DFT results

## Be3FeBa2As4 (P4/nmm, #129)
r2SCAN results
conventional cell volume (20 atoms): 404.4 Å³

## Hg2Ge2P3As (C2, #5)
PBEsol results
conventional cell volume (16 atoms): 365.0 Å³

## Pt3Ni2 (P-1, #2)
r2SCAN results
cell volume (Z = 8): 551.2 Å³

## Zr4Sn4CN (C2/m, #12)
r2SCAN results
unit-cell volume: 387.9 Å³
number of atoms in the cell: 20
volume per atom: 19.40 Å³

## Au4Ti4N3 (R-3m, #166)
r2SCAN results
unit-cell volume (hexagonal axes): 433.6 Å³
number of atoms in the cell: 33
volume per atom: 13.14 Å³

## hexagonal MgB2
PBEsol results
conventional cell volume (3 atoms): 28.44 Å³
volume per atom: 9.480 Å³

## Cu31O16 (R-3m)
r2SCAN results
unit-cell volume (hexagonal axes, Z = 3): 1808 Å³

## W3NbSe5Te3 (P3m1, #156)
r2SCAN+D3(BJ) results
volume of the conventional unit cell: 271.7 Å³
number of formula units Z: 1
volume per atom: 22.64 Å³

## AsSeCl (P21/m)
rVV10 results
volume of the unit cell: 151.1 Å³
number of atoms in the cell: 6

## Nb5Ag (Cmmm)
r2SCAN+rVV10 results
volume of the unit cell: 212.1 Å³
number of formula units Z: 2

## Zr3C (R-3c, #167)
MACE-MPA-0 (machine-learned potential) results
unit-cell volume (hexagonal axes): 452.7 Å³
number of atoms in the cell: 24

## TiZrN2 (Pmmn, #59)
PET-OMAD-S (machine-learned potential) results
cell volume V: 84.70 Å³
number of formula units Z: 2

## B2 ZnLu
PET-OMAD-S (machine-learned potential) results
unit cell volume (Z = 1): 40.20 Å³
volume per atom: 20.10 Å³

## AgInTe2 (I-42d)
r2SCAN+rVV10 results
conventional cell volume: 535.0 Å³
number of atoms in the cell: 16
volume per atom: 33.44 Å³

## MgSnP (P4/nmm)
PBEsol results
cell volume V: 133.6 Å³
number of formula units Z: 2

## B2NSb (P-6m2, #187)
rev-vdW-DF2 results
volume of the unit cell: 61.57 Å³
number of atoms in the cell: 4